formula	theory	remark	result
MgAg(100) [Pm-3m]/Ca2SiO4(100) [Pnma]	r²SCAN+rVV10 with HSE06 band edges	this method failed a lab check: a barrier's change between two metals on one substrate	electron injection barrier 1.23 eV; hole injection barrier 4.70 eV
I4/mmm TiAl3(101) on C2/c Y2SiO5(11-1)	r²SCAN+rVV10 with HSE06 band edges	this method failed a lab check: a barrier's change between two metals on one substrate	electron injection barrier 1.96 eV; hole injection barrier 4.60 eV
amorphous BaO on GaN	r²SCAN with hybrid band edges	a learned potential made the glass; this method failed a lab check: barrier for electrons	conduction band discontinuity (insulator relative to the semiconductor) 0.654 eV
Ta2Ni/diamond(001) metal-semiconductor junction	r²SCAN with HSE06 band edges	this method failed its lab check	electron injection barrier 4.07 eV; hole injection barrier 1.23 eV